[PBE+U] RbFeNb2O7 [Pmc2_1]: cell volume (22 atoms) = 306.5 Å³
[GGA-PBE] CuAu-I-type Ga2AsSb: cell volume (4 atoms) = 107.2 Å³
[GGA-PBEsol] Bi2O5 [C2/c]: cell volume = 381.3 Å³, number of formula units Z = 4, volume per atom = 13.62 Å³
[r²SCAN] SrBaNI [P6_3mc]: cell volume (8 atoms) = 235.4 Å³, volume per atom = 29.42 Å³
[HSEsol] scheelite-type CaZnF4: cell volume = 298.1 Å³, number of formula units Z = 4
[r²SCAN] Cu(OH)F [P2_12_12_1]: cell volume (16 atoms) = 137.8 Å³
[PET-OMATPES (a learned potential that was trained on r2SCAN), at its own relaxed structure and not DFT's] rutile TiO2 [P4_2/mnm]: cell volume (6 atoms) = 62.70 Å³, volume per atom = 10.45 Å³
[r2SCAN0] BaSm2Ti4O12 [Pm]: cell volume = 2049 Å³, number of formula units Z = 9
[r²SCAN] CuPt2NiAl4 [Cmmm]: cell volume = 214.0 Å³, number of atoms in the cell = 16
[r²SCAN] NaSrP [P4/nmm]: cell volume (Z = 2) = 153.7 Å³
[r2SCAN+rVV10] CuScSeS [P3m1]: cell volume (4 atoms) = 76.08 Å³
[MACE-MPA-0 (machine-learned potential)] GdPt3 [Pm-3m]: cell volume = 72.07 Å³, number of atoms in the cell = 4